{"formula": "HfPt2", "sg": "I4/mmm", "xc": "PET-MAD-S 1.6 (machine-learned potential)", "cell volume V [Å³]": 103.3, "number of formula units Z": 2, "volume per atom [Å³]": 17.22}
{"formula": "GaMgN₄ScSn", "sg": "No. 6", "xc": "PET-OMat-S (machine-learned potential)", "cell volume V (8 atoms) [Å³]": 110.1, "volume per atom [Å³]": 13.76}
{"formula": "CoLa₂O₆Sn", "sg": "No. 14", "xc": "r2SCAN+U", "cell volume V (Z = 2) [Å³]": 262.8}
{"formula": "CdHg₂Se₃", "sg": "No. 9", "xc": "GGA-PBEsol", "cell volume V [Å³]": 689.0, "number of atoms in the cell": 24}
{"formula": "Mn3Co3Ge2As", "sg": "P-62m", "xc": "r²SCAN", "cell volume V [Å³]": 116.1, "number of formula units Z": 1, "volume per atom [Å³]": 12.90}
{"formula": "PbPt₄Si₃Ti₄", "sg": "No. 121", "xc": "GGA-PBEsol", "cell volume V [Å³]": 420.1, "number of formula units Z": 2}
{"formula": "MgCu2-type Al₂Lu", "xc": "LDA", "cell volume V (Z = 8) [Å³]": 437.9, "volume per atom [Å³]": 18.25}
{"formula": "RbNbO₃ (rubidium niobate)", "sg": "No. 160", "xc": "HSE", "cell volume V (hexagonal axes) [Å³]": 205.6, "number of formula units Z": 3, "volume per atom [Å³]": 13.70}
{"formula": "O₆Pb₂SnTi", "sg": "No. 107", "xc": "r²SCAN", "cell volume V [Å³]": 260.9, "number of atoms in the cell": 20}
{"formula": "AgAsCu₂Te₄", "sg": "No. 121", "xc": "r²SCAN", "cell volume V (16 atoms) [Å³]": 448.3}
{"formula": "antiperovskite AlCTi₃", "xc": "mBEEF", "cell volume V [Å³]": 71.50, "number of atoms in the cell": 5, "volume per atom [Å³]": 14.30}
{"formula": "FeCoPt", "sg": "Imm2", "xc": "SevenNet-l3i5 (machine-learned potential)", "remark": "doubtful: it relaxed to a cell whose proportions differ from the given one's by over 8%", "cell volume V [Å³]": 76.89, "number of formula units Z": 2, "volume per atom [Å³]": 12.82}